Calculated properties

With r2SCAN+rVV10, we obtain for orthorhombic CsH (cesium hydride) [Cmcm] a quadrupole coupling size (H) of 0.0010 MHz and a highest NQR line (H) of 0.0009 MHz.
With r2SCAN, we obtain for orthorhombic TaCuSr₂S₅ [Cmc2₁] a quadrupole coupling size (Ta) of 2572 MHz and a highest NQR line (Ta) of 551 MHz.
Calculations on orthorhombic AlInLa₃ [Cmcm] with r2SCAN yield a quadrupole coupling size (Al) of 0.431 MHz and a highest NQR line (Al) of 0.126 MHz.
With r2SCAN, we obtain for tetragonal CuRuSrGe₂ [I4̄m2] a quadrupole coupling size (Ru) of 63.4 MHz, a highest NQR line (Ru) of 19.0 MHz, a field gradient Vzz (Cu) of 2.33 ×10²¹ V/m², a field gradient's asymmetry (Cu) of 0.00, a quadrupole coupling size (Cu) of 12.4 MHz and a highest NQR line (Cu) of 6.20 MHz.
Calculations on RbPmMgBr6 [P-31c] with r2SCAN+rVV10 yield a quadrupole coupling size (Mg) of 0.834 MHz, a highest NQR line (Mg) of 0.250 MHz, a field gradient Vzz (Br) of -8.93 ×10²¹ V/m², a field gradient's asymmetry (Br) of 0.48, a quadrupole coupling size (Br) of 66.6 MHz and a highest NQR line (Br) of 34.6 MHz.
With r2SCAN+rVV10, we obtain for SrGdCuTe2S [Cmcm] a quadrupole coupling size (Gd) of 114 MHz, a highest NQR line (Gd) of 58.7 MHz, a field gradient Vzz (Cu) of -0.57 ×10²¹ V/m², a field gradient's asymmetry (Cu) of 0.82, a quadrupole coupling size (Cu) of 3.01 MHz and a highest NQR line (Cu) of 1.66 MHz.
With r2SCAN, we obtain for tetragonal Rh₂Hf₂La [I4/mmm] a quadrupole coupling size (Hf) of 1872 MHz, a highest NQR line (Hf) of 401 MHz, a field gradient Vzz (Rh) of -8.24 ×10²¹ V/m² and a field gradient's asymmetry (Rh) of 0.00.
With r2SCAN, we obtain for hexagonal Al₃Rh₂Y [P6/mmm] a quadrupole coupling size (Al) of 11.4 MHz and a highest NQR line (Al) of 3.04 MHz.
With r2SCAN+rVV10, we obtain for monoclinic C₁₄H₁₈N₂O₅Zn [C2/c] a quadrupole coupling size (Zn) of 8.24 MHz and a highest NQR line (Zn) of 2.47 MHz.
With r2SCAN+rVV10, we obtain for (NO2)BF4 [P21/c] a quadrupole coupling size (N) of 0.238 MHz and a highest NQR line (N) of 0.199 MHz.
Calculations on Ba3Sc2NbO9 [P-3m1] with r2SCAN yield a quadrupole coupling size (Nb) of 1.20 MHz and a highest NQR line (Nb) of 0.201 MHz.
With r2SCAN, we obtain for tetragonal Cu₂La₂O₂TeS [P4mm] a quadrupole coupling size (O) of 0.398 MHz, a highest NQR line (O) of 0.110 MHz, a field gradient Vzz (Te) of 11.4 ×10²¹ V/m², a field gradient's asymmetry (Te) of 0.00, a field gradient Vzz (S) of -3.61 ×10²¹ V/m² and a field gradient's asymmetry (S) of 0.00.
Calculations on C18H10F12I2N2 [P-1] with r2SCAN+rVV10 yield a quadrupole coupling size (I) of 2163 MHz and a highest NQR line (I) of 649 MHz.
Calculations on monoclinic HfCaGe₂O₇ [C2] with r2SCAN yield a quadrupole coupling size (Hf) of 1167 MHz, a highest NQR line (Hf) of 237 MHz, a field gradient Vzz (Ge) of 5.26 ×10²¹ V/m², a field gradient's asymmetry (Ge) of 0.68, a quadrupole coupling size (Ge) of 24.9 MHz and a highest NQR line (Ge) of 4.00 MHz.
With r2SCAN+rVV10, we obtain for orthorhombic TlNaK₂P₂ [Ibam] a quadrupole coupling size (Na) of 1.67 MHz, a highest NQR line (Na) of 0.848 MHz, a field gradient Vzz (Tl) of 3.71 ×10²¹ V/m², a field gradient's asymmetry (Tl) of 0.26, a field gradient Vzz (P) of -8.31 ×10²¹ V/m² and a field gradient's asymmetry (P) of 0.01.
With r2SCAN+U+rVV10, we obtain for hexagonal CsMnBr₃ (cesium manganese bromide) [P6₃/mmc] a quadrupole coupling size (Mn) of 2.13 MHz, a highest NQR line (Mn) of 0.639 MHz, a field gradient Vzz (Br) of -12.0 ×10²¹ V/m², a field gradient's asymmetry (Br) of 0.56, a quadrupole coupling size (Br) of 89.5 MHz and a highest NQR line (Br) of 47.1 MHz.
With r2SCAN, we obtain for rhombohedral Zn₂Pd₂Ti₃ [R3̄m] a quadrupole coupling size (Zn) of 6.99 MHz and a highest NQR line (Zn) of 2.10 MHz.
Calculations on monoclinic NiAsS (nickel arsenic sulfide) [P2₁/c] with r2SCAN yield a quadrupole coupling size (As) of 148 MHz, a highest NQR line (As) of 75.6 MHz, a field gradient Vzz (S) of 7.69 ×10²¹ V/m², a field gradient's asymmetry (S) of 0.49, a quadrupole coupling size (S) of 12.9 MHz and a highest NQR line (S) of 6.70 MHz.
With r2SCAN+rVV10, we obtain for Ag2CuGeTe4 [I-4] a quadrupole coupling size (Ge) of 0.949 MHz, a highest NQR line (Ge) of 0.158 MHz, a field gradient Vzz (Te) of 42.8 ×10²¹ V/m² and a field gradient's asymmetry (Te) of 0.07.
Calculations on rhombohedral RuAg₃O₃F₃ [R3] with r2SCAN yield a quadrupole coupling size (O) of 3.59 MHz, a highest NQR line (O) of 0.966 MHz, a field gradient Vzz (F) of 9.12 ×10²¹ V/m² and a field gradient's asymmetry (F) of 0.45.
Calculations on trigonal BaNaAsF₆ [P312] with r2SCAN yield a quadrupole coupling size (Ba) of 22.1 MHz, a highest NQR line (Ba) of 11.0 MHz, a field gradient Vzz (As) of 0.52 ×10²¹ V/m², a field gradient's asymmetry (As) of 0.00, a quadrupole coupling size (As) of 3.91 MHz and a highest NQR line (As) of 1.95 MHz.
Calculations on InS [P63/mmc] with r2SCAN+rVV10 yield a quadrupole coupling size (S) of 7.40 MHz and a highest NQR line (S) of 3.70 MHz.
Calculations on rhombohedral ReBaLi₃N₃ [R3̄] with r2SCAN yield a quadrupole coupling size (Ba) of 84.8 MHz, a highest NQR line (Ba) of 42.4 MHz, a field gradient Vzz (Re) of 2.84 ×10²¹ V/m², a field gradient's asymmetry (Re) of 0.00, a quadrupole coupling size (Re) of 133 MHz and a highest NQR line (Re) of 39.9 MHz.
Calculations on tetragonal SnLa₂SrN [P4/mmm] with r2SCAN+rVV10 yield a quadrupole coupling size (N) of 0.992 MHz and a highest NQR line (N) of 0.744 MHz.
With r2SCAN, we obtain for orthorhombic PdNb₁₄Ta [Cmmm] a quadrupole coupling size (Pd) of 50.8 MHz and a highest NQR line (Pd) of 15.0 MHz.
Calculations on rhombohedral GeI₂ (germanium diiodide) [R3̄m] with r2SCAN+rVV10 yield a quadrupole coupling size (I) of 23.7 MHz and a highest NQR line (I) of 7.11 MHz.
With r2SCAN+U, we obtain for SrZnMn(PO4)2 [P-1] a quadrupole coupling size (Zn) of 15.5 MHz, a highest NQR line (Zn) of 4.63 MHz, a field gradient Vzz (Mn) of -3.52 ×10²¹ V/m², a field gradient's asymmetry (Mn) of 0.43, a quadrupole coupling size (Mn) of 28.1 MHz and a highest NQR line (Mn) of 8.15 MHz.
With r2SCAN+rVV10, we obtain for LiGaCl4 [I-4] a quadrupole coupling size (Ga) of 0.468 MHz, a highest NQR line (Ga) of 0.234 MHz, a field gradient Vzz (Cl) of 17.2 ×10²¹ V/m², a field gradient's asymmetry (Cl) of 0.25, a quadrupole coupling size (Cl) of 33.9 MHz and a highest NQR line (Cl) of 17.1 MHz.
Calculations on tetragonal Ga₂AuPdSr [P4/nmm] with r2SCAN yield a quadrupole coupling size (Pd) of 132 MHz and a highest NQR line (Pd) of 39.6 MHz.
Calculations on monoclinic VNiCa₂O₆ [P2₁/m] with r2SCAN+U yield a quadrupole coupling size (V) of 4.31 MHz and a highest NQR line (V) of 0.922 MHz.
With r2SCAN, we obtain for tetragonal La₄Ge₂Bi [I4̄2d] a quadrupole coupling size (Ge) of 24.7 MHz, a highest NQR line (Ge) of 3.84 MHz, a field gradient Vzz (Bi) of 15.7 ×10²¹ V/m², a field gradient's asymmetry (Bi) of 0.00, a quadrupole coupling size (Bi) of 161 MHz and a highest NQR line (Bi) of 26.8 MHz.
With r2SCAN, we obtain for tetragonal SnScSr [P4/nmm] a quadrupole coupling size (Sc) of 5.13 MHz, a highest NQR line (Sc) of 1.10 MHz, a field gradient Vzz (Sn) of 3.74 ×10²¹ V/m² and a field gradient's asymmetry (Sn) of 0.00.